compound, space group, system, functional, result
BaBiO(BO3), "Pnma, orthorhombic", "(101) face, terminated by 2 O over O", r²SCAN, outward relaxation of surface O atoms relative to the slab center -0.14 Å
(010) SrAu2Al3 surface, "C2/m, monoclinic", terminated by SrAu2Al3 over SrAu2Al3, r²SCAN, outward relaxation of surface Sr atoms relative to the slab center 0.07 Å
(110) NaIO2F2 surface, "Cmcm, orthorhombic", "terminated by F over I, 2 O and F", r²SCAN, outward relaxation of surface F atoms relative to the slab center -0.28 Å
(010) NpI3 surface, "Cmcm, orthorhombic", terminated by I over 2 I, r2SCAN+rVV10, outward relaxation of surface I atoms relative to the slab center 0.04 Å